Calculated properties

Calculations on Zr5NbC6 in C2/m with phonons alone in r²SCAN, at 300 K yield a mean free path of electrons at 300 K in r2SCAN of 9.6 nm.
With phonons alone in r²SCAN, at 300 K, we obtain for Ti3NbC4 in I4/mmm a mean free path of electrons at 300 K in r2SCAN of 8.4 nm.